DFT results

AsGaIn$_{3}$PSb$_{2}$ (#6)
functional: r2SCAN+D3(BJ)-ATM
unit-cell volume: 231.9 Å³
number of atoms in the cell: 8

TeO2 (P2)
functional: PBEsol
conventional cell volume: 914.9 Å³
number of formula units Z: 19
volume per atom: 16.05 Å³

InO (Immm)
functional: HSE06
unit cell volume: 145.6 Å³
number of formula units Z: 4

SrZnSb3 (P4/nmm)
functional: r2SCAN
volume of the conventional unit cell: 298.7 Å³
number of atoms in the cell: 10